Calculated properties

Within GGA-PBEsol, Mn3N2 (#139) (under uniaxial strain of +3% in the [001] direction) (remark: not the ground state) is found to have a net magnetic moment μ of 1.33 μ_B/atom. Within r²SCAN, the (010) surface plane of KCu2NbS4 (#40) is found to have a surface IP of 4.76 eV. Within r²SCAN, PbAlIrO6 (P-31c) is found to have a ρλ along the worst axis of 759 ×10⁻¹⁶ Ω m². Within r²SCAN+rVV10, Im-3m Fe(110) on I-42d AgGaSe2(110) is found to have a minimum interfacial distance of 2.39 Å and an interfacial dipole of 0.58 eV. Within r²SCAN, IrGe13Si17P (Pm) is found to have a number of electrons in occupied 3p states per Si atom of 2.7, a centroid of the occupied Si 3p PDOS (E_F = 0) of -4.07 eV, a number of electrons in occupied 3p states per P atom of 3.5 and a centroid of the occupied P 3p PDOS (E_F = 0) of -4.64 eV. Within r²SCAN, LiRhSn4 (#140) is found to have an unscreened Drude plasma energy of 3.37 eV, a lowest bare plasma energy over all polarisations of 2.30 eV, a lowest plasmon energy of 14.48 eV, a localized surface plasmon resonance quality factor −ε_1/ε_2 at 633 nm of 0.16, a fraction of incident sunlight absorbed by an opaque specimen of 37 % and a visible transmittance T_vis at a film thickness of 10 nm of 17 %. The (31-1) surface of Ca2Mn3O8 (C2/m) was studied in r²SCAN+U, where its surface IP equals 5.88 eV. Within r²SCAN+rVV10, LiAgHgI4 (I-4) is found to have a m_n* parallel to the (001) plane of 0.39 m_e and an effective electron mass in the c direction of 0.60 m_e. NbHf2TaSi4 (#47) was studied in PET-OMAD-S (machine-learned potential), where its mean atomic volume equals 16.3 Å3/atom. C16H18Cl2O2Sn (#2) was studied in r²SCAN+rVV10, where its hole eff. mass (7° from ab-plane normal) equals 6.1 m_e, its m_h* (8° from b*) equals 18 m_e and its hole eff. mass (7° from a) equals 30 m_e. Within r²SCAN+rVV10, Ni3Si2Te2 (R-3m) (no spin) is found to have a mean atomic volume of 16.0 Å3/atom. Within r²SCAN, for the best-conducting or the mean polarisation, Ti13Co2 (#2) (remark: above a zero of ε1 at 0.37 eV that is too damped to count) is found to have an energy of the lowest-lying plasmon mode for the most conducting or the mean polarization of 17.18 eV. Within r²SCAN, AgHfF6 (#225) is found to have an unsigned on-site spin magnetic moment (Ag, w/ SOC) of 0.64 Bohr magnetons and a net spin moment μ_S from a spin-orbit calculation of 0.99 μB per formula unit. Within r²SCAN, In2TeO6 (P42/mnm) is found to have a shear modulus G of 79 GPa and an elastic modulus of 208 GPa. Within r²SCAN+rVV10 shifted to the HSE06 gap, SbF3 (#12) is found to have an E_onset (direct absorption, α = 1/μm) of 6.07 eV, a computed optical absorption onset relative to E_g of 0.66 eV, an E_onset (direct absorption, α = 10/μm) of 6.48 eV, a direct optical absorption coefficient α at λ = 589 nm of 0.00 per μm and a limiting efficiency of a 0.5-micrometre-thick solar cell based on the direct absorption spectrum of 0.0 %. Within r²SCAN, BaCu2AlS4 (#23) is found to have a V_zz(Ba) of 4.92 ×10²¹ V/m², an EFG asymmetry parameter η at the Ba site of 0.04, a Ba quadrupolar coupling constant C_Q (absolute value) of 28.1 MHz, a frequency of the uppermost Ba NQR line of 14.0 MHz, a V_zz(Cu) of 4.11 ×10²¹ V/m² and an EFG asymmetry parameter η at the Cu site of 0.76. Within r²SCAN, KLiInF5 (#15) is found to have an average net Bader charge per K atom of 0.91 e, an average net Bader charge per Li atom of 0.92 e, an average net Bader charge per In atom of 2.20 e and an average net Bader charge per F atom of -0.80 e. AcNpTiO6 (P312) was studied in r²SCAN+U, where its average net Bader charge per Ac atom equals 2.41 e, its average net Bader charge per Np atom equals 2.67 e, its average net Bader charge per Ti atom equals 2.37 e and its average net Bader charge per O atom equals -1.24 e. the Mo5Si3/Ge (111) metal-semiconductor junction was studied in r²SCAN with HSE06 band edges, where its n-type barrier height equals 0.661 eV and its p-type barrier height equals -0.00831 eV. Within r²SCAN, FeCuZn (#107) is found to have a net magnetic moment μ of 0.91 μ_B/atom. Pb2CdS2Se (#164) (at 1 GPa) was studied in r²SCAN, where its computed electronic band gap equals 0.87 eV. Sc2Pd4Zn3 (#12) was studied in GGA-PBEsol, where its power reflection coefficient at 589 nm equals 53.86 %, its real refractive index (589 nm) equals 2.588, its k (589 nm) equals 3.092, its real refractive index (193 nm) equals 1.274 and its k (193 nm) equals 2.160. Within r²SCAN, Mg4PdCu2 (#166) is found to have a Pd 4d projected DOS at the Fermi level (states/eV per Pd atom) of 0.12 and a Cu 3d projected DOS at the Fermi level (states/eV per Cu atom) of 0.047. Mg3Ag4Al4 (#71) was studied in r²SCAN, where its computed electronic band gap equals 0.00 eV.